Formula	Space group	Theory	Result
awaruite (FeNi3)	-	EAM (force field)	unit cell volume 41.47 Å³; number of atoms in the cell 4
HoY3Cu4Ge4	P63mc	r²SCAN+rVV10	volume of the unit cell (24 atoms) 448.1 Å³
SrOsO3	C2/m	r2SCAN	cell volume (20 atoms) 306.0 Å³; volume per atom 15.30 Å³
ZrTiS4	P-1	r2SCAN	unit-cell volume 231.5 Å³; number of formula units Z 2
H3PO4	P21/c	HSE06	cell volume 348.2 Å³; number of atoms in the cell 32
Ag2CdTiS2Te2	Fmm2	PBEsol	cell volume (Z = 4) 841.9 Å³; volume per atom 26.31 Å³
YSbO4	P21/c	r2SCAN	unit cell volume 156.3 Å³; number of formula units Z 2; volume per atom 13.02 Å³
Pb3W2Tc2O13	Fmm2	r²SCAN+U	unit cell volume 1022 Å³; number of formula units Z 4